Simulation summary

Formula; System; Theory; κl,avg (620 K, phonon BTE, r2SCAN) [W/m·K]; Lattice thermal conductivity along the least conductive direction at 620 K (BTE, r2SCAN) [W/m·K]; Ratio of κL in the most conductive direction to that in the least conductive at 620 K (Boltzmann transport, r²SCAN); Average relative linewidth ⟨Γ/ω⟩ at 620 K from the r2SCAN phonon Boltzmann equation [%]; Wave-like tunneling fraction of the lattice thermal conductivity at 620 K from the Boltzmann transport equation with r2SCAN [%]; Direction-averaged κL (r2SCAN, phonon BTE, 620 K, grain size 20 nm) [W/m·K]
c-BN; temperature: 620, grain: 20; Boltzmann equation in r2SCAN; 417.34; 417.34; 1.00; 0.20; 0.00; 97.17